With HSE06, we obtain for cubic In3Al5O12 in Ia-3d, #230 a unit cell volume (160 atoms) of 1653 Å³.
Calculations on tetragonal BaSi2As2 in P4_2mc, #105 with r2SCAN+rVV10 yield a unit cell volume (Z = 4) of 499.0 Å³.
With MS0, we obtain for tetragonal Be2Zn2STe3 in P-4m2, #115 a unit cell volume of 183.6 Å³, a number of atoms in the cell of 8 and a volume per atom of 22.95 Å³.
With MACE-MPA-0 (machine-learned potential), we obtain for rock-salt PbSe in Fm-3m a unit cell volume of 241.7 Å³ and a number of atoms in the cell of 8.
With HISS, we obtain for triclinic Zn3CdGa2P2N8 in P1, #1 a unit cell volume of 173.6 Å³, a number of formula units Z of 1 and a volume per atom of 10.85 Å³.
Calculations on Cu2MgSnTe4 in I-42m with HSE06+D3 yield a unit cell volume of 457.0 Å³ and a number of atoms in the cell of 16.
With HSE06, we obtain for trigonal HgSbAs in P3m1, #156 a unit cell volume of 82.23 Å³, a number of formula units Z of 1 and a volume per atom of 27.41 Å³.
Calculations on orthorhombic WTi in Cmm2, #35 with r²SCAN yield a unit cell volume (16 atoms) of 259.7 Å³.
Calculations on monoclinic Be2Ge2PAs3 in C2, #5 with PET-OMat-S (machine-learned potential) yield a unit cell volume of 314.0 Å³, a number of formula units Z of 2 and a volume per atom of 19.62 Å³.
Calculations on rhombohedral Hf2CrMn3 in R-3m, #166 with PET-OMat-S (machine-learned potential) yield a unit cell volume (hexagonal axes, Z = 3) of 258.5 Å³ and a volume per atom of 14.36 Å³.
With r2SCAN+rVV10, we obtain for monoclinic Sn2VO3(BO3) in Pc, #7 a unit cell volume of 466.4 Å³ and a number of atoms in the cell of 40.
With PET-OMat-S (machine-learned potential), we obtain for monoclinic MgCd3Zn2Se6 in Cm, #8 a unit cell volume of 654.1 Å³ and a number of formula units Z of 2.
With AM05, we obtain for Na2TaNbS6 in R3 a unit cell volume (hexagonal axes) of 673.5 Å³, a number of formula units Z of 3 and a volume per atom of 22.45 Å³.
With r²SCAN, we obtain for trigonal Ti2NH3 in P-3m1, #164 a unit cell volume of 40.92 Å³ and a number of formula units Z of 1.
Calculations on rhombohedral KBaSr8Cu9P9 in R3m, #160 with r2SCAN+rVV10 yield a unit cell volume (hexagonal axes, 84 atoms) of 1860 Å³ and a volume per atom of 22.14 Å³.
With r2SCAN+rVV10, we obtain for Rb2GeS3 in C2/m a unit cell volume (Z = 4) of 719.0 Å³.
Calculations on tetragonal Cd3ZnSe4 in I-42m, #121 with r²SCAN yield a unit cell volume of 434.7 Å³ and a number of formula units Z of 2.
With HSE06, we obtain for 2H-BaNiO3 in P6_3/mmc, #194 a unit cell volume (10 atoms) of 131.8 Å³.
With SevenNet-0 (machine-learned potential), we obtain for Pb2TiSnO6 in Pmm2 a unit cell volume of 137.7 Å³ and a number of atoms in the cell of 10.
With r²SCAN, we obtain for hexagonal UIrAl in P-62m, #189 a unit cell volume of 170.7 Å³, a number of formula units Z of 3 and a volume per atom of 18.97 Å³.
Calculations on orthorhombic HfCl2 in Fmm2, #42 with r2SCAN+D3(BJ) yield a unit cell volume of 252.0 Å³, a number of atoms in the cell of 12 and a volume per atom of 21.00 Å³.
Calculations on cubic TiWMn4 in F-43m, #216 with r²SCAN yield a unit cell volume of 293.9 Å³ and a number of atoms in the cell of 24.
With PBE, we obtain for trigonal Hf2CrN3 in P-3m1, #164 (remark: not the ground state) a unit cell volume of 64.08 Å³ and a number of atoms in the cell of 6.
Calculations on PbTaSe2 in P-6m2 with optB86b-vdW yield a unit cell volume of 97.20 Å³ and a number of formula units Z of 1.
Calculations on tetragonal Cs2UI4Br2 in I4/mmm, #139 with PBEsol yield a unit cell volume of 767.4 Å³, a number of atoms in the cell of 18 and a volume per atom of 42.63 Å³.
Calculations on trigonal Hg2SeTe in P3m1, #156 with revPBE yield a unit cell volume of 139.7 Å³ and a number of formula units Z of 1.
With r2SCAN+rVV10, we obtain for trigonal LiYbAg2P2 in P-3m1, #164 a unit cell volume of 103.0 Å³, a number of formula units Z of 1 and a volume per atom of 17.16 Å³.
Calculations on orthorhombic Ta11Mn in Cmmm, #65 with MACE-MPA-0 (machine-learned potential) yield a unit cell volume (24 atoms) of 422.2 Å³.
Calculations on cubic AlP with LDA yield a unit cell volume (Z = 4) of 160.0 Å³.
With TM, we obtain for orthorhombic GaVO4 in Cmcm, #63 a unit cell volume of 275.6 Å³ and a number of formula units Z of 4.
Calculations on monoclinic AgAuBr2 in C2/m, #12 with r²SCAN yield a unit cell volume of 224.5 Å³, a number of atoms in the cell of 8 and a volume per atom of 28.06 Å³.
With r²SCAN, we obtain for orthorhombic ScPtCu in Pnma, #62 a unit cell volume (12 atoms) of 198.1 Å³ and a volume per atom of 16.51 Å³.